Calculated properties

[r2SCAN+rVV10 with HSE06 band edges] P63/mmc Ti3SiC2(10-12) on I4/mmm Ba2ZrO4(001) (remark: this method failed a lab check: a barrier's change between two metals on one substrate): n-SBH = 1.08 eV, p-SBH = 3.53 eV
[r2SCAN+rVV10 with HSE06 band edges] Fe3Al(110) on cubic GaN(110) (remark: this method failed a lab check: a barrier's change between two metals on one substrate): n-SBH = 1.03 eV, p-SBH = 1.98 eV
[r2SCAN+rVV10 with HSE06 band edges] Fd-3m YIr2(100) on Fd-3m Si(100) (remark: this method failed a lab check: a barrier's change between two metals on one substrate): n-SBH = 0.70 eV, p-SBH = 0.41 eV
[r2SCAN+rVV10 with HSE06 band edges] Fm-3m Co2MnSi(111) on P63mc ZnS(0001)A [4H polytype] (remark: this method failed a lab check: a barrier's change between two metals on one substrate): n-SBH = 1.02 eV, p-SBH = 2.42 eV
[r2SCAN with HSE06 band edges] YB12/Cd2SeTe(001) Schottky contact (remark: this method failed its lab check): n-SBH = 0.00 eV, p-SBH = 1.09 eV